Calculated properties

Compound & Space group & Case & Method & Remark & Result & experimental value \\
\hline
CsCo2F7 & I4/mcm & - & r²SCAN+U & - & calculated bandgap energy 2.47 eV & - \\
Ho2TcIn & Fm-3m & - & PBEsol, at 300 K with vibrations & - & mean atomic volume at T = 300 K from the PBEsol functional with lattice vibrations 21.91 Å^3/atom & - \\
TaCrC2 & R-3m & - & LDA & - & enthalpy of formation -0.24 eV/atom & - \\
TaCo2Ir & P4/mmm & - & r2SCAN & - & theoretical density 15.67 g/cm³; energy relative to the most stable decomposition products 11 meV/atom; cohesive energy per atom 6.45 eV/atom; Fermi-level density of states 0.56 per eV per atom & - \\
3C-SiC & F-43m & -3% uniaxial strain along [001], other dimensions held & LDA & doubtful: the result may have an error that comes from the set-up or the analysis & CBM effective mass 0.30 m₀ & unstrained SiC (3C, F-43m): electron mass = 0.32 m_e (conductivity) \\
PrNiTeO6 & C2 & u: 7.0, j: 0.7, double counting: following, kelvin: 1200 & PBEsol+DMFT at 1200 K with U = 7 eV and J = 0.7 eV, paramagnetic & 4f levels left out; 4f moments left out & calculated paramagnetic-phase band gap from dynamical mean-field theory 1.1 eV; largest long-lived local moment of the paramagnet along a single axis from dynamical mean-field theory 1.8 μ_B; maximum DMFT instantaneous local moment √⟨m_z²⟩ 1.81 μ_B & - \\
CrTiO3 & R-3 & - & r²SCAN+rVV10 & - & total magnetic moment per atom 0.00 Bohr magnetons per atom & - \\
BaAuRuO5 & Imma & - & a study of an altermagnet's splitting in HSE06 (with r²SCAN's k-mesh correction) & - & average altermagnetic spin splitting (HSE06) 0.048 eV & - \\
CaPdCd & P-62m & - & PBEsol & - & intrinsic resistivity at 300 K 10.4 micro-ohm cm & - \\
SnGe3Si8 & P1 & neutral vacancy on the Si sublattice (VSi) (site 5 of 8), cell size N_atoms = 24 & GFN1-xTB (tight binding) & - & calculated energy gap between occupied and unoccupied states 0.000 eV & - \\
zinc-blende BeS & F-43m & - & GW (G0W0@PBE) & - & calculated bandgap energy 4.40 eV & band gap = 5.5 eV \\
K2PtP2 & Cmcm & - & r2SCAN & - & average volume per atom 26.4 Å^3/atom & - \\